DFT results

At the HISS level, the (101) surface plane of Ti5AlSb2 (I4/mcm) (6.9 Å thick layer) shows a work function of 3.78 eV.

At the HSE06 level, the (100) surface plane of TiTaSb (I4/mmm) (4.0 Å thick layer) shows a work function of 4.15 eV.

At the HSE06 level, the (11-20) surface of MgIn6Sn2 (P-3m1) (10.3 Å film) shows a work function of 3.77 eV.

According to r2SCAN, the (100) surface plane of Ti8S3 (C2/m) (outermost layer Ti, subsurface S (out of TiS), Ti and Ti) has a work function of 3.57 eV.

According to r2SCAN, the (100) surface plane of L12 Fe3Ge (outermost layer FeGe, subsurface 2 Fe) has a work function of 4.49 eV.

At the r2SCAN level, the (210) surface plane of DyPtSi (Pnma) shows a work function of 3.84 eV.

According to r2SCAN, the (100) surface plane of C15 HfCo2 has a work function of 3.82 eV.

At the r2SCAN level, the (301) surface plane of NbRh4Pt4 (I4/mmm) shows a work function of 5.14 eV.

According to r2SCAN, the (10-10) surface plane of C14 TiZn2 (P63/mmc) (outermost layer a half-occupied layer of Zn, subsurface 2 Zn and Ti2Zn) has a work function of 4.41 eV.

According to r2SCAN, the (10-11) surface plane of η-MgZn2 (outermost layer Mg, subsurface MgZn) has a work function of 3.80 eV.

According to PBEsol, the (100) surface plane of Ag3Cd3In (Ama2) has a work function of 4.39 eV.

According to r2SCAN, the (11-20) surface plane of YPt5 (P6/mmm) has a work function of 4.96 eV.